DFT results

Q: What does r²SCAN give for Cr2FeS4 (C2/m)?
A: The unit cell volume is 235.9 Å³ and the number of atoms in the cell is 14.